Computed values

Compound  Symmetry  Method  E$_{form}$ [eV atom⁻¹]
Ca4V2O9  P-3c1  r2SCAN  -2.98